compound & symmetry & theory & per-axis RMS thermal displacement of V atoms at 298 K from HSE06 [angstrom] & average vibrational frequency of V (HSE06) [cm-1] \\
\hline
orthorhombic CrVO4 & Cmcm & harmonic phonons in HSE06 (as a correction to r2SCAN's, with PBEsol+U's Born charges) & 0.06 & 430 \\